Calculated properties

* HfZr2Ni4Sb4 (I-42m, tetragonal): r²SCAN (remark: signs depend on the cell's orientation) piezoelectric matrix element e14 (stress-charge form) 0.00 C/m2, piezoelectric matrix element e36 (stress-charge form) 0.03 C/m2
* K3Na2LiTeO6 (Cc): r²SCAN (remark: signs depend on the cell's orientation) piezoelectric matrix element e11 (stress-charge form) -0.26 C/m2, piezoelectric matrix element e12 (stress-charge form) -0.08 C/m2, piezoelectric matrix element e13 (stress-charge form) -0.03 C/m2, piezoelectric matrix element e15 (stress-charge form) 0.05 C/m2, piezoelectric matrix element e24 (stress-charge form) -0.07 C/m2, piezoelectric matrix element e26 (stress-charge form) -0.18 C/m2
* LiMnP3O9 (P2_12_12_1, orthorhombic): r²SCAN+U and HSE06 (remark: signs depend on the cell's orientation) piezoelectric matrix element e14 (stress-charge form) 0.07 C/m2, piezoelectric matrix element e25 (stress-charge form) 0.03 C/m2, piezoelectric matrix element e36 (stress-charge form) 0.10 C/m2
* SrAg2SnSe3S (P1, triclinic): r²SCAN+rVV10 and r²SCAN (remark: signs depend on the cell's orientation) piezoelectric matrix element e21 (stress-charge form) 0.02 C/m2, piezoelectric matrix element e22 (stress-charge form) -0.09 C/m2, piezoelectric matrix element e23 (stress-charge form) -0.05 C/m2, piezoelectric matrix element e24 (stress-charge form) 0.08 C/m2, piezoelectric matrix element e25 (stress-charge form) -0.09 C/m2, piezoelectric matrix element e26 (stress-charge form) 0.02 C/m2
* Ag3SiF7 (Cm, monoclinic): r²SCAN (remark: signs depend on the cell's orientation) piezoelectric matrix element e11 (stress-charge form) -0.73 C/m2, piezoelectric matrix element e12 (stress-charge form) -0.62 C/m2, piezoelectric matrix element e13 (stress-charge form) 0.63 C/m2, piezoelectric matrix element e15 (stress-charge form) -0.03 C/m2, piezoelectric matrix element e24 (stress-charge form) -0.05 C/m2, piezoelectric matrix element e26 (stress-charge form) -0.28 C/m2
* Ba(OH)2·H2O (Pmc2_1, orthorhombic): r²SCAN+rVV10 and r²SCAN (remark: signs depend on the cell's orientation) piezoelectric matrix element e15 (stress-charge form) -0.13 C/m2, piezoelectric matrix element e24 (stress-charge form) -0.19 C/m2, piezoelectric matrix element e31 (stress-charge form) -0.01 C/m2, piezoelectric matrix element e32 (stress-charge form) -0.04 C/m2, piezoelectric matrix element e33 (stress-charge form) 0.25 C/m2
* NH4VO(PO4)·H2O (P2_1, monoclinic): r²SCAN+U+rVV10 and HSE06 (remark: signs depend on the cell's orientation) piezoelectric matrix element e34 (stress-charge form) -0.03 C/m2, piezoelectric matrix element e36 (stress-charge form) -0.03 C/m2
* Y2VO4(PO4) (I-4m2, tetragonal): r²SCAN (remark: signs depend on the cell's orientation) piezoelectric matrix element e15 (stress-charge form) -0.27 C/m2, piezoelectric matrix element e31 (stress-charge form) 0.09 C/m2
* BaAsSe2 (C2, monoclinic): r²SCAN+rVV10 and r²SCAN (remark: signs depend on the cell's orientation) piezoelectric matrix element e14 (stress-charge form) 0.03 C/m2, piezoelectric matrix element e16 (stress-charge form) -0.13 C/m2, piezoelectric matrix element e21 (stress-charge form) 0.01 C/m2, piezoelectric matrix element e22 (stress-charge form) -0.07 C/m2, piezoelectric matrix element e23 (stress-charge form) -0.15 C/m2, piezoelectric matrix element e25 (stress-charge form) 0.09 C/m2
* defect chalcopyrite ZnIn2Te4: r²SCAN+rVV10 and r²SCAN (remark: signs depend on the cell's orientation) piezoelectric matrix element e14 (stress-charge form) -0.13 C/m2, piezoelectric matrix element e15 (stress-charge form) 0.05 C/m2, piezoelectric matrix element e31 (stress-charge form) 0.03 C/m2, piezoelectric matrix element e36 (stress-charge form) -0.15 C/m2
* CsCa(CO3)F (P-62m, hexagonal): r²SCAN (remark: signs depend on the cell's orientation) piezoelectric matrix element e11 (stress-charge form) 0.01 C/m2
* As2O3 (P21): r²SCAN+rVV10 and r²SCAN (remark: signs depend on the cell's orientation) piezoelectric matrix element e34 (stress-charge form) 0.00 C/m2, piezoelectric matrix element e36 (stress-charge form) -0.04 C/m2
* CdSeO4 (Pmn2_1, orthorhombic): r²SCAN (remark: signs depend on the cell's orientation) piezoelectric matrix element e15 (stress-charge form) -0.36 C/m2, piezoelectric matrix element e24 (stress-charge form) -0.09 C/m2, piezoelectric matrix element e31 (stress-charge form) -0.67 C/m2, piezoelectric matrix element e32 (stress-charge form) 0.65 C/m2, piezoelectric matrix element e33 (stress-charge form) 0.86 C/m2
* V4Co5As5 (I-4, tetragonal): r²SCAN (remark: signs depend on the cell's orientation) piezoelectric matrix element e14 (stress-charge form) 0.76 C/m2, piezoelectric matrix element e15 (stress-charge form) -0.55 C/m2, piezoelectric matrix element e31 (stress-charge form) -0.48 C/m2, piezoelectric matrix element e36 (stress-charge form) 0.71 C/m2
* TaSeO5 (P1, triclinic): r²SCAN (remark: signs depend on the cell's orientation) piezoelectric matrix element e11 (stress-charge form) -0.44 C/m2, piezoelectric matrix element e12 (stress-charge form) 0.04 C/m2, piezoelectric matrix element e13 (stress-charge form) -0.35 C/m2, piezoelectric matrix element e14 (stress-charge form) -0.04 C/m2, piezoelectric matrix element e15 (stress-charge form) 0.37 C/m2, piezoelectric matrix element e16 (stress-charge form) -0.05 C/m2
* SrLaZnRuO6 (Pc, monoclinic): r²SCAN and HSE06 (remark: signs depend on the cell's orientation) piezoelectric matrix element e11 (stress-charge form) -0.19 C/m2, piezoelectric matrix element e12 (stress-charge form) -0.05 C/m2, piezoelectric matrix element e13 (stress-charge form) -0.07 C/m2, piezoelectric matrix element e15 (stress-charge form) -0.15 C/m2, piezoelectric matrix element e24 (stress-charge form) 0.12 C/m2, piezoelectric matrix element e26 (stress-charge form) -0.14 C/m2